{"formula": "triiron aluminide", "sg": "Fm3̄m", "xc": "DFT (LDA)", "volume of the conventional unit cell [Å³]": 176.2, "number of formula units Z": 4}
{"formula": "Cd2STe", "sg": "R3m", "xc": "DFT-r2SCAN", "volume of the unit cell (hexagonal axes) [Å³]": 361.5, "number of formula units Z": 3}